First-principles data

Task: estimate the G0W0 with the Bethe-Salpeter equation (from r2SCAN) result for Cs₄HfO₄ (P2₁/c, #14) (remark: estimated for the indirect exciton, with the direct one at 4.42 eV).
Answer: calculated optical gap by G0W0 and the Bethe-Salpeter equation 4.31 eV

Q: What does G0W0 with the Wannier-Mott model (from r2SCAN) give for KLi₂As (Pmmn, #59) (remark: with the binding by the Wannier-Mott model)?
A: The calculated optical gap by G0W0 and the Bethe-Salpeter equation is 1.83 eV and the energy of the lowest direct exciton by G0W0 and the Bethe-Salpeter equation is 1.83 eV.

Q: What does G0W0 with the Bethe-Salpeter equation (from r2SCAN) give for Hf3TiO8 (I-42m) (remark: estimated for the indirect exciton, with the direct one at 4.94 eV)?
A: The calculated optical gap by G0W0 and the Bethe-Salpeter equation is 4.79 eV.